DFT results

Co3GaAl2In [C2/m] | PBEsol+DMFT | electronic specific heat coefficient 22.113 mJ/(mol K²)
NbS [P63/mmc], started as wurtzite | PBEsol+DMFT | electronic specific heat coefficient 5.522 mJ/(mol K²)
TiCr₃C₂N₂ [#12], on the lattice of HfCr3C2N2 | PBEsol+DMFT | electronic specific heat coefficient 13.312 mJ/(mol K²)
La₅CoAu₂ [#55] | PBEsol+DMFT | electronic specific heat coefficient 23.952 mJ/(mol K²)
Fe₂ZnSi [#123], +4.5% uniaxial strain along [001] | PBEsol+DMFT | electronic specific heat coefficient 27.704 mJ/(mol K²)
NbMo₂Se₂Te₄ [#156] | PBEsol+DMFT | electronic specific heat coefficient 10.746 mJ/(mol K²)
RhPd2Pt2 [C2/m], on the lattice of RhNi2Pt2 | PBEsol+DMFT | electronic specific heat coefficient 20.130 mJ/(mol K²)
MoSi₄C₅ [#160], +1% biaxial strain in the (0001) plane | PBEsol+DMFT | electronic specific heat coefficient 3.09 mJ/(mol K²)